Q: What does PBEsol+DMFT give for orthorhombic TaNi2Te2 (Pnma, No. 62)?
A: The electronic heat capacity coefficient γ is 6.590 mJ/(mol K²).